First-principles data

When recoil-free γ-ray resonance absorption by iridium-193 in Sc₄Ir₂Si in R-3m is calculated with r2SCAN, the Ir isomer shift relative to Ir metal is 2.29 mm/s.

We ran r2SCAN on Y₂ZrInC in P4/mmm and found that its daylight transmittance of a 10 nm film is 18 %, its hyperbolic window width is 0.00 eV and its mean imaginary dielectric constant ε₂ due to interband transitions at wavelengths of 800 to 2500 nm is 6.5.

When C₈H₅NO in P2₁/c is calculated with r2SCAN+rVV10, the NN C–H separation is 1.08 Å, the NN C–N separation is 1.16 Å, the NN C–O separation is 1.22 Å and the closest C–C contact distance is 1.39 Å.

When K2Cu5Te5 in Cmcm is calculated with r2SCAN+rVV10, the plasma energy is 2.35 eV, the root-mean-square Fermi velocity is 5.41 ×10⁵ m/s, the ρ0λ product is 49.0 ×10⁻¹⁶ Ω m², the smallest principal plasma frequency is 0.29 eV, the ħω_p (max) is 3.94 eV and the figure of merit ρλ along the optimal transport axis is 17.9 ×10⁻¹⁶ Ω m².

We ran r2SCAN on Pt₂SiGe₃ in P3m1 and found that its near-Fermi-level density of states (DOS, window half-width ≈ 0.2 eV) is 0.390 states/eV per atom.

We ran r2SCAN+rVV10 on CuGaI₄ in I-4 (at 300 K) and found that its lattice thermal conductivity κL in the a direction is 0.68 W/m·K, its lattice thermal conductivity κl in the b direction is 0.68 W/m·K and its lattice thermal conductivity κl in the c direction is 1.1 W/m·K.

We ran r2SCAN on Sc3PtZn in Cmcm and found that its N(EF) with SOC is 0.65 per eV per atom and its cohesive energy with SOC is 4.43 eV per atom.

When C₈H₁₂Li₂N₂O₁₃ in P2₁/m is calculated with r2SCAN+rVV10, the bulk modulus K is 30 GPa.

When Ca₂MgAs₂ in Cmc2₁ (at 300 K) is calculated with r2SCAN+rVV10, the grain-interior phonon thermal conductivity parallel to a at 100 nm grain size is 3.0 W/m·K, the grain-interior phonon thermal conductivity parallel to b at 100 nm grain size is 1.6 W/m·K and the intragranular κ_lat along the c axis (grain size 100 nm) is 2.2 W/m·K.

We ran r2SCAN on YFeAl in Amm2 and found that its saturation magnetisation μ_0M_s is 0.15 T and its P(EF) is 10 %. Experimentally, YFeAl (MgZn2 type, P63/mmc) has a saturation moment per atom of 0.033 μB.

When interstitial S in Be2SeS in I-42d is calculated with HSE06 (remark: further charges may be stable), the (2+/0) defect level above the top of the valence band is 0.43 eV, the (2+/0) defect level below the bottom of the conduction band is 3.27 eV, the (0/2-) defect level above the top of the valence band is 3.41 eV and the (0/2-) defect level below the bottom of the conduction band is 0.29 eV.

We ran rev-vdW-DF2 on TiNb2WO10 in P21/m and found that its magnetic moment is 0.00 μB/atom.

We ran r2SCAN+rVV10 on RbKTe₂ in P-62m and found that its average QTAIM charge of Rb is 0.77 e, its average QTAIM charge of K is 0.81 e and its average QTAIM charge of Te is -0.79 e.

We ran r2SCAN on MoMn₄Ir in F-43m and found that its ⟨V_Bader⟩(Mo) is 14.7 Å³, its ⟨V_Bader⟩(Mn) is 10.6 Å³ and its ⟨V_Bader⟩(Ir) is 19.3 Å³.

When TiTa₄B₆ in Cmmm is calculated with r2SCAN, the σ_abs/V for a small spherical nanoparticle in water at λ = 400–700 nm is 14 μm²/μm³ and the σ_abs/V for a small spherical nanoparticle in water at λ = 700–1350 nm is 4.8 μm²/μm³.

We ran r2SCAN+rVV10 on an AlInP₂(100) [P-4m2] [zincblende (110)]/As₂Te₃(201) [C2/m] stack and found that its W_sep is 0.292 J/m^2, its shortest interatomic distance across the interface is 2.47 Å and its interfacial dipole energy is 0.486 eV.

We ran r2SCAN+U on MgAl2VO6 in P1 and found that its magnitude of the V quadrupole coupling constant is 9.46 MHz and its position of the highest-frequency peak in the vanadium NQR spectrum is 2.03 MHz.

When ZrAl₂Ga in I4/mmm is calculated with HSEsol, the lowest zone-center optical phonon frequency (negative if imaginary) is 81.77 cm^-1.

We ran r2SCAN on BiMgF₅ in P2₁/c and found that its Bi-site Vzz is -19.8 ×10²¹ V/m², its Bi-site field-gradient asymmetry parameter is 0.65, its magnitude of the Bi quadrupole coupling constant is 202 MHz, its position of the highest-frequency peak in the bismuth NQR spectrum is 32.5 MHz, its Mg-site Vzz is 1.11 ×10²¹ V/m² and its Mg-site field-gradient asymmetry parameter is 0.55.

When HoRhBi in P-62m (face: (0 0 1)) is calculated with r2SCAN, the proportion of the equilibrium crystal habit covered by {0001} faces is 0.0 %.

We ran HSE06 on Fr2VI5 in Fmm2 and found that its largest unsigned sphere-projected magnetic moment among vanadium sites is 1.95 μ_B.

We ran r2SCAN on AgInGa6 in Pmm2 and found that its real part of the dielectric constant at a wavelength of 633 nm is -35 and its imaginary relative permittivity (2nk) at 633 nm is 37.

We ran r2SCAN on Zr₂MoRh in P4/mmm (on the lattice of Zr2MoAg) and found that its average nearest-neighbor distance is 2.931 Å and its average nearest-neighbor distance at the 14-coordinate Rh site is 3.132 Å.

When BaIr₂B₂ in I4/mmm is calculated with r2SCAN with spin–orbit coupling (remark: The undoped crystal's own electrons and holes change the coefficient by 10 μV/K or more up to 10²¹ per cm³ at 300 K, up to 10²¹ at 600 K and up to 10²¹ at 900 K, and the second set's often at heavier doping and lower temperature too. Those values hang on the overlap, and on giving electrons and holes the same relaxation time. r2SCAN can close a real gap. HSE06 gives these bands no gap), the σ/τ (undoped, 300 K) is 200 ×10¹⁸ per Ω m s, the σ/τ (undoped, 600 K) is 200 ×10¹⁸ per Ω m s and the σ/τ (undoped, 900 K) is 200 ×10¹⁸ per Ω m s.

When Hf₄SnS₈ in R-3m is calculated with r2SCAN, the theoretical band gap is 0.00 eV.

We ran r2SCAN on BaSr₂Al₄ in Immm and found that its CIE L* is 71, its CIELAB a* is 0.00, its b* coordinate in CIELAB colour space is 0.00 and its CIELAB chroma C* is 0.00.

When barium copper tin selenide in Ama2 is calculated with Boltzmann equation in the hybrid HSE06, the fractional contribution of the wave-like channel to κph at room temperature (BTE, HSE06 force constants) is 13.16 %, the ratio of κL along the most conductive direction to that along the least conductive at room temperature (Boltzmann transport, HSE06) is 1.38, the LTC in the most thermally resistive direction at room temperature from the phonon Boltzmann equation at the HSE06 level is 0.94 W/m·K, the phonon ⟨Γ/ω⟩ at room temperature (HSE06, BTE) is 5.20 % and the average lattice thermal conductivity at room temperature (HSE06) is 1.14 W/m·K.

When tribarium tungstate in C2/m is calculated with PBEsol, the ΘD (elastic) is 244.3 K.

We ran PBEsol on the (102) surface of Nb4CoSi in P4/mcc (no spin) and found that its WF is 3.93 eV.

When a Sb substitutional on S (SbS) in Ag₂In₂SSe₃ in C2 (1 in 4) is calculated with r2SCAN+D3(BJ), the theoretical occupied-unoccupied gap is 0.000 eV.

We ran r2SCAN on ScIrGa₅ in P4/mmm and found that its Sc 3d projected DOS at the Fermi level (states/eV per Sc atom) is 0.44, its Ir 5d projected DOS at the Fermi level (states/eV per Ir atom) is 0.32, its Ga 4s projected DOS at the Fermi level (states/eV per Ga atom) is 0.049 and its Ga 4p projected DOS at the Fermi level (states/eV per Ga atom) is 0.19.

We ran a search for surface states (r2SCAN+rVV10) on AgCdAlTe3 in Cm and found that its theoretical intrusion of empty surface bands into the bulk gap is 0.00 eV, its theoretical in-gap extent of occupied surface states above the bulk VBM is 0.00 eV and its theoretical energy range of the band gap covered by surface states is 0.00 eV.